Calculated properties

When orthorhombic Ag3 Br1 S1 [Cmcm, No. 63] is calculated with r2SCAN, the hull distance is 33 meV atom⁻¹, the atomisation energy per atom is 2.80 eV/atom and the ρ is 6.42 g/cm³.

When orthorhombic Ba1 Sb1 [Pbca, No. 61] is calculated with r²SCAN+rVV10, the hull distance is 57 meV atom⁻¹, the atomisation energy per atom is 3.68 eV/atom, the ρ is 5.17 g/cm³ and the spin-orbit-corrected formation energy per atom is -1.169 eV/atom.

We ran r2SCAN on rhombohedral O6 Pu1 W1 [R-3, No. 148] and found that its hull distance is 168 meV atom⁻¹, its atomisation energy per atom is 5.87 eV/atom, its ρ is 7.50 g/cm³ and its spin-orbit-corrected formation energy per atom is -2.386 eV/atom.

In the lab, Br3 V1 (R-3) shows a density of 4.2 g/cm³ (293 K, pyknometry). We ran r²SCAN+U+rVV10 on triclinic Br3 V1 [P-1, No. 2] and found that its hull distance is 0.0 meV atom⁻¹ and its ρ is 4.39 g/cm³.